DFT results

Calculations on triclinic Pt6IrRh2 [P-1, triclinic] with DFT-r2SCAN yield a sizes of spin moments (with spin-orbit coupling, Rh) of 0.78 μB, a sizes of spin moments (with spin-orbit coupling, Ir) of 0.43 μB, a sizes of spin moments (with spin-orbit coupling, Pt) of 0.27 μB and a net spin moment (with spin-orbit coupling) of 3.49 μB per formula unit.
With HSE06 with spin–orbit coupling, we obtain for electrons in 1T-SnSe2 [P-3m1] a Seebeck coefficient at 900 K (doping 1e+18 per cm³) of -644 μV/K, a Seebeck coefficient at 900 K (doping 1e+19 per cm³) of -465 μV/K, a Seebeck coefficient at 900 K (doping 1e+20 per cm³) of -270 μV/K and a Seebeck coefficient at 900 K (doping 1e+21 per cm³) of -98 μV/K.